Computed values

Within r2SCAN+rVV10, Mn4Tl4KCs7Br12Cl12 (Cm) is found to have a unit cell volume of 2554 Å³ and a number of formula units Z of 2. Ga2ZnTh (Cmcm) was studied in r²SCAN, where its unit cell volume (Z = 4) equals 321.0 Å³ and its volume per atom equals 20.06 Å³. Mg2Ir2Si (P4/mbm) was studied in MACE-MPA-0 (machine-learned potential), where its volume of the unit cell equals 163.3 Å³ and its number of atoms in the cell equals 10. Zr2IClBr4 (Pm) was studied in vdW-DF-cx, where its unit cell volume equals 238.4 Å³ and its number of formula units Z equals 1. Within r²SCAN, mercury(II) metavanadate (HgV2O6) (Amm2) is found to have a conventional cell volume (18 atoms) of 319.1 Å³. Within MACE-MPA-0+D3(BJ) (machine-learned potential), CuCsH2O2 (C2) is found to have a volume of the conventional unit cell of 218.3 Å³ and a number of formula units Z of 2. Within PET-OMat-S (machine-learned potential), ZrHfAg2Sc2S8 (C2/m) is found to have a cell volume of 622.0 Å³ and a number of atoms in the cell of 28. FeCo6 (C2/m) was studied in r²SCAN, where its volume of the conventional unit cell (14 atoms) equals 155.1 Å³ and its volume per atom equals 11.08 Å³. Within GGA-PBEsol, orthorhombic CsPbBr3 (Pnma) is found to have a volume of the unit cell (20 atoms) of 734.2 Å³. Within r²SCAN, Al3Rh2Fe (P-3m1) is found to have a unit cell volume (Z = 1) of 76.38 Å³. Ti2HfO (Cmmm) was studied in SevenNet-l3i5 (machine-learned potential), where its unit-cell volume equals 117.9 Å³ and its number of formula units Z equals 2. Os2SrLi2O7 (I4/mmm) was studied in r²SCAN, where its cell volume equals 267.1 Å³ and its number of atoms in the cell equals 24. Within rVV10, C26H12Cl4GaS14 (P21/m) is found to have a cell volume of 1734 Å³ and a number of atoms in the cell of 114. Within r2SCAN+U, CrGaSbO6 (P42nm) is found to have a cell volume (Z = 2) of 185.6 Å³. Within GGA-PBEsol, HgCuAgSiTe4 (I-4) is found to have a cell volume (16 atoms) of 461.7 Å³ and a volume per atom of 28.86 Å³. Within r²SCAN, GaZnPS (R3m) is found to have a cell volume (hexagonal axes, 12 atoms) of 239.8 Å³.